First-principles data

SrAgBi [P63mc, #186] by rev-vdW-DF2 => unit cell volume (6 atoms) 180.9 Å³
Ga2Sc2AlN5 [R3m, #160] by PBEsol => unit cell volume (hexagonal axes) 296.7 Å³, number of formula units Z 3
TiGeTe4 [P21212, #18] by LDA => unit cell volume (Z = 2) 326.5 Å³
NbV5Ga2 [P-4m2, #115] by PBE => unit cell volume (Z = 1) 115.5 Å³
Ag2AlBSe4 [I-4, #82] by vdW-DF2 => unit cell volume 390.3 Å³, number of formula units Z 2
Zr4N5 [I4/m] by r²SCAN => unit cell volume (Z = 2) 234.9 Å³, volume per atom 13.05 Å³
KRbO2 [Imm2, #44] by MS-PBEl => unit cell volume 179.6 Å³, number of formula units Z 2
rock-salt NaF [Fm-3m, #225] by vdW-DF2 => unit cell volume (8 atoms) 102.2 Å³